{"formula": "triclinic C₈H₁₀F₃N₃O₃", "sg": "P1̄", "xc": "r2SCAN+rVV10", "elastic constant C11 [GPa]": 17.0, "elastic constant C12 [GPa]": 13.3, "elastic constant C13 [GPa]": 12.0, "elastic constant C22 [GPa]": 20.9, "elastic constant C23 [GPa]": 11.3, "elastic constant C33 [GPa]": 20.5}
{"formula": "orthorhombic SrCsBr₃", "sg": "Pnma", "xc": "r2SCAN meta-GGA", "lowest Γ-point phonon frequency excluding acoustic modes (imaginary reported as negative) [1/cm]": 20.34}
{"formula": "Mg4Pt15Sb", "sg": "P4/mmm", "case": "neutral Pt vacancy, site 1c at 0.5 0.5 0, Pt-rich", "xc": "r2SCAN meta-GGA", "unrelaxed E_form [eV]": 0.48, "change in total magnetization [μB]": 0.0}
{"formula": "orthorhombic PtNaCsP₂", "sg": "Cmcm", "xc": "r2SCAN+rVV10", "c-axis hole mass mh,c [m0]": 0.14, "b-axis hole mass mh,b [m0]": 3.4, "hole effective mass along the a axis [m0]": 6.5}
{"formula": "monoclinic RhCoY₃ (1 0 1) surface", "sg": "P2₁/m", "xc": "r2SCAN meta-GGA", "surface energy [J/m^2]": 1.04}
{"formula": "hexagonal FeNbB", "sg": "P6̄2m", "xc": "PBEsol+DMFT at 600 K with a fixed double counting", "DMFT magnetic-ion character of the band-edge states (lesser of the two edge values, 0 if there is no gap or a broad band defines it) [%]": 0.00}
{"formula": "orthorhombic ZnPd₃La₃", "sg": "Cmcm", "xc": "r2SCAN meta-GGA", "Fermi-level density of states [per eV per atom]": 0.73}
{"formula": "orthorhombic FeSrBaO₄", "sg": "Cmcm", "xc": "r2SCAN+U", "bulk modulus B [GPa]": 111}
{"formula": "BaSrCo4P8", "sg": "P4/mmm", "case": "+2% biaxial strain in the (001) plane", "xc": "r2SCAN meta-GGA", "remark": "doubtful", "strain energy [meV/atom]": 8.594}
{"formula": "orthorhombic Zn₂BaSi₂O₇", "sg": "Cmcm", "case": "Si 2p core electrons, reference: silicon, in space group 227", "xc": "r2SCAN meta-GGA", "binding energy EB (E_VBM = 0) [eV]": 99.54, "core-electron binding energy shift (ΔCEBE) [eV]": 0.75, "ΔBE (initial-state contribution) [eV]": -1.50, "BE shift due to core-hole screening [eV]": 2.25}
{"formula": "ZrPd15Bi4", "sg": "P4/mmm", "xc": "r2SCAN meta-GGA", "calculated band-gap energy (incl. SOC) [eV]": 0.00}
{"formula": "rhombohedral Al₂ZnSe₄", "sg": "R3̄m", "case": "(0001)-plane biaxial strain: +2%", "xc": "r2SCAN+D3(BJ)", "me* [m0]": 0.18}
{"formula": "hexagonal Ga₃Au₂RhMg₃", "sg": "P6̄2m", "xc": "r2SCAN meta-GGA", "width of the photon-energy range with hyperbolic dispersion [eV]": 0.00, "average interband contribution to Im(ε) in the 800–2500 nm range": 43}
{"formula": "tetragonal Pt₂RhTa", "sg": "P4/mmm", "xc": "r2SCAN meta-GGA", "closest Pt–Pt contact distance [Å]": 2.75, "dNN(Ta–Rh) [Å]": 2.75}
{"formula": "monoclinic NpNa₂Rb₃O₆", "sg": "C2/m", "xc": "r2SCAN meta-GGA", "calculated SOC-corrected minimum direct gap [eV]": 1.20}
{"formula": "monoclinic Sc₅Se₆", "sg": "C2/m", "xc": "r2SCAN meta-GGA", "reflectivity for light of wavelength 450 nm [%]": 21, "reflectivity for light of wavelength 550 nm [%]": 14, "reflectivity for light of wavelength 633 nm [%]": 9, "reflectivity for light of wavelength 650 nm [%]": 8}
{"formula": "monoclinic SrSeO₃", "sg": "P2₁/m", "case": "interstitial strontium", "xc": "HSE06 hybrid DFT", "remark": "further charges may be stable", "transition level (+2/0) above Ev [eV]": 3.17, "transition level (+2/0) below Ec [eV]": 1.98}
{"formula": "trigonal MoNbRbO₆", "sg": "P3", "xc": "r2SCAN meta-GGA", "energy above the convex hull [meV/atom]": 47, "atomization energy per atom [eV atom⁻¹]": 5.77, "D_calc [g/cm^3]": 4.10}
{"formula": "rhombohedral SnInTe₂ (112̄6) surface", "sg": "R3̄m", "xc": "r2SCAN+rVV10", "surface energy [J/m^2]": 0.39}
{"formula": "orthorhombic AlIn₄P₃Sb₂", "sg": "Imm2", "case": "at p = 2 GPa", "xc": "HSE06 hybrid DFT", "calculated VBM–CBM gap [eV]": 0.87}
{"formula": "tetragonal PdPt₉Mg₂", "sg": "P4/mmm", "xc": "rev-vdW-DF2", "near-Fermi-level density of states (DOS, window half-width ≈ 0.4 eV) [states/eV per atom]": 0.893}
{"formula": "Heusler Ru2MnGa", "sg": "Fm-3m", "xc": "PBE0", "lattice constant a [Å]": 5.979, "experiment": "a = 5.992 Å (L21, 298 K)"}
{"formula": "orthorhombic TiCuY₂S₅", "sg": "Cmc2₁", "xc": "r2SCAN meta-GGA", "me* [m0]": 5.80}
{"formula": "Pd9Pt2Zn", "sg": "P4/mmm", "xc": "r2SCAN meta-GGA", "density of states at the Fermi level with spin-orbit coupling [per eV per atom]": 1.38}
{"formula": "Ca2Au5Ga3", "sg": "P-4m2", "xc": "r2SCAN meta-GGA", "absorption cross section per unit volume of a small sphere in water from 400 to 700 nm [μm²/μm³]": 23, "absorption cross section per unit volume of a small sphere in water from 700 to 1350 nm [μm²/μm³]": 4.7}
{"formula": "NbV3O8", "sg": "Cm", "xc": "r2SCAN+U and HSE06", "elastic constant C44 [GPa]": 50.6, "elastic constant C55 [GPa]": 47.3, "elastic constant C66 [GPa]": 39.0, "elastic constant C15 [GPa]": -1.3, "elastic constant C25 [GPa]": -3.7, "elastic constant C35 [GPa]": 5.0}
{"formula": "Si3N4", "case": "Zr migration by the interstitial mechanism, β-phase, charge +2, unpaired electrons: 2", "xc": "RPA+ on HSE06's orbitals", "remark": "this method missed its lab check", "migration energy Em parallel to [0 0 1] [eV]": 0.70}
{"formula": "K2SiAs2", "sg": "Ibam", "xc": "HSE06 with spin–orbit coupling", "intrinsic thermopower at 900 K with a scattering rate proportional to the density of states [μV K⁻¹]": -285}
{"formula": "amorphous Sc–O (40 at.% Sc and 60 at.% O)", "case": "nitrogen-on-oxygen substitution, mean of the individual site values", "xc": "r2SCAN meta-GGA", "remark": "the same calculation in HSE06 failed its lab check; a learned potential made the glass", "donor level (+1/0) above Ev [eV]": 1.32, "acceptor level (0/-1) above Ev [eV]": 1.20, "transition level (+1/-1) above Ev [eV]": 1.26}
{"formula": "monoclinic NpInSr₂S₆", "sg": "P2₁/c", "xc": "r2SCAN+rVV10", "S 3p PDOS per atom integrated over occupied states": 4.8, "sulfur 3p band centre (filled states only, valence band top at zero) [eV]": -1.99}
{"formula": "LaNi9Zn2", "sg": "P4/mbm", "xc": "r2SCAN meta-GGA", "closest Ni–Ni contact distance [Å]": 2.32, "dNN(Ni–Zn) [Å]": 2.63, "dNN(La–Ni) [Å]": 2.98}
{"formula": "YFe4Ge2", "sg": "P42/mnm", "xc": "r2SCAN meta-GGA", "Ge quadrupolar coupling magnitude [MHz]": 5.57, "max. NQR freq. (Ge) [MHz]": 0.915}